Simulation summary

Task: estimate the r²SCAN+D4, averaged at 300 K result for Lu2Cu2Se3S (P21/m).
Answer: average effective mass of holes 0.68 m_0

Task: estimate the PBE result for FeRu3Sn2 (P-3m1).
Answer: mass per unit volume 10.52 g cm⁻³, energy above the convex hull of competing phases 82 meV per atom, cohesion energy 5.26 eV atom⁻¹ and D(EF) 0.29 per eV per atom

Q: What does linear response in PBEsol give for CaRh6P4 (P-6m2)?
A: The electron-phonon interaction constant λ is 0.57.

Q: What does revPBE give for rutile-type MgH2?
A: The calculated E_gap is 3.85 eV.